Calculated properties

formula  symmetry  functional  remark  dν/dP of the highest-wavenumber mode [cm-1/GPa]  Grüneisen constant of the highest-frequency vibration  minimum mode Grüneisen parameter for frequencies at or above 50 cm-1  bulk modulus [GPa]
Mg<sub>6</sub>SeS<sub>5</sub>  C2/m  r2SCAN  -  4.4  0.93  0.9  77
Ca<sub>5</sub>Sb<sub>3</sub>  P6<sub>3</sub>/mcm  r2SCAN+rVV10  -  8.0  1.23  0.5  39
1T-TiSe2  P-3m1  r2SCAN+rVV10  -  6.3  0.63  0.5  30
C36 HfZn2  P63/mmc  r2SCAN  -  4.0  1.80  1.2  122
CaVF5  C2/c  r2SCAN+U  -  9.8  1.31  -5.5  81
NbRhP  Pnma  r2SCAN  In frozen waves, with the same functional and other k-points, the mode nearest to the one at 76 cm⁻¹ lies at 87, so that frequency is doubtful  3.1  1.90  1.7  244
cobalt distannide  I4/mcm  r2SCAN  -  5.2  2.41  1.4  105
GeB<sub>3</sub>  Imma  r2SCAN  -  8.0  1.16  -0.58  152
ordered In<sub>0.5</sub>Ga<sub>0.5</sub>N  Pmc2<sub>1</sub>  r2SCAN  -  5.6  1.40  -0.8  165
half-Heusler YPdSb  F-43m  r2SCAN  -  3.5  1.94  1.94  96
ZrRh<sub>3</sub>B  Pm-3m  r2SCAN  -  5.1  2.17  2.17  235
Zr3ON  R-3  r2SCAN  -  4.1  1.52  1.1  194